## orthorhombic W2Mo (Cmcm)
PBEsol results
conventional cell volume (12 atoms): 186.8 Å³

## trigonal Mo2Co2NiSi4 (P3m1)
PBEsol results
conventional cell volume (9 atoms): 121.0 Å³

## cubic Gd3SnC (Pm-3m)
SevenNet-0 (machine-learned potential) results
conventional cell volume (5 atoms): 121.5 Å³

## monoclinic Hf2SnBiSb2 (Cm)
HSE03 results
conventional cell volume (Z = 4): 585.5 Å³